DFT results

We ran r²SCAN+rVV10 with HSE06 band edges on AgScO₂ (0001) [R-3m] grown on WSe₂ (0001) [P6₃/mmc] and found that its VBO (film relative to the substrate) is 0.326 eV and its CBO (film relative to the substrate) is 2.43 eV.

We ran r²SCAN+rVV10 with HSE06 band edges on FeP₂ (001) [Pnnm] grown on WSe₂ (0001) [P6₃/mmc] and found that its VBO (film relative to the substrate) is -0.176 eV and its CBO (film relative to the substrate) is 0.0228 eV.

When KNdTe₂ (10-14) [R-3m] grown on BaSnO₃ (100) [Pm-3m] is calculated with r²SCAN+rVV10 with HSE06 band edges (remark: 4f levels left out), the VBO (film relative to the substrate) is 2.70 eV and the CBO (film relative to the substrate) is 1.70 eV.

When MoO₃ (100) [Pnma] grown on CdS (100) [F-43m] is calculated with r²SCAN+rVV10 with HSE06 band edges, the VBO (film relative to the substrate) is -1.89 eV and the CBO (film relative to the substrate) is -0.80 eV.

We ran r²SCAN+rVV10 with HSE06 band edges on BN (100) [F-43m] grown on BaSnF₆ (10-10) [R-3] and found that its VBO (film relative to the substrate) is 4.68 eV and its CBO (film relative to the substrate) is 2.72 eV.

We ran r²SCAN+rVV10 with HSE06 band edges on TlBiTe₂ (01-12) [R-3m] grown on KNdS₂ (10-14) [R-3m] (remark: 4f levels left out) and found that its VBO (film relative to the substrate) is 0.462 eV and its CBO (film relative to the substrate) is -2.41 eV.

When ZrGeO₄ (001) [I4₁/a] grown on SrIn₂P₂ (0001) [P6₃/mmc] is calculated with r²SCAN+rVV10 with HSE06 band edges, the VBO (film relative to the substrate) is -4.22 eV and the CBO (film relative to the substrate) is 0.60 eV.

We ran r²SCAN+rVV10 with HSE06 band edges on La₂O₃ (0001) [P-3m1] grown on SnS (100) [Pnma] and found that its VBO (film relative to the substrate) is -2.37 eV and its CBO (film relative to the substrate) is 1.68 eV.

We ran r²SCAN+rVV10 with HSE06 band edges on Fm-3m Xe(110) on P63/mmc SrIn2P2(0001) and found that its VBO (film relative to the substrate) is -3.93 eV and its CBO (film relative to the substrate) is 2.04 eV.

When HfO₂ (001) [Pbca] grown on Lu₂O₃ (100) [Ia-3] is calculated with r²SCAN+rVV10 with HSE06 band edges, the VBO (film relative to the substrate) is -0.97 eV and the CBO (film relative to the substrate) is -0.68 eV.

When P-1 Ca2V2O7(001) on P63/mmc WS2(0001) is calculated with r²SCAN+rVV10 with HSE06 band edges, the VBO (film relative to the substrate) is -2.32 eV and the CBO (film relative to the substrate) is 0.687 eV.

When Y₂Ti₂O₇ (100) [Fd-3m] grown on BiVO₄ (010) [C2/c] is calculated with r²SCAN+rVV10 with HSE06 band edges, the VBO (film relative to the substrate) is 0.439 eV and the CBO (film relative to the substrate) is 1.80 eV.

When CdAs₂ (100) [I4₁22] grown on RuGa₂ (001) [Fddd] is calculated with r²SCAN+rVV10 with HSE06 band edges, the VBO (film relative to the substrate) is -0.84 eV and the CBO (film relative to the substrate) is -0.52 eV.

When CaGa₄O₇ (20-1) [C2/c] grown on BaMg₂P₂ (0001) [P-3m1] is calculated with r²SCAN+rVV10 with HSE06 band edges, the VBO (film relative to the substrate) is -3.17 eV and the CBO (film relative to the substrate) is -0.44 eV.

We ran r²SCAN+rVV10 with HSE06 band edges on ZnS (110) [F-43m] grown on Bi₂Te₂Se (0001) [R-3m] and found that its VBO (film relative to the substrate) is -1.11 eV.

We ran r²SCAN+rVV10 with HSE06 band edges on Fm-3m PbS(100) on Fm-3m SrS(100), fit 2 and found that its VBO (film relative to the substrate) is 1.26 eV and its CBO (film relative to the substrate) is -1.71 eV.